Na3HI2 [C2/c] was studied in derived from HSE06, and from the study of self-trapping (r2SCAN+rVV10, with the carrier's self-interaction removed), with any spin-orbit correction, where its calculated band gap (including any spin-orbit correction) minus the self-trapped hole level depth equals 0.81 eV.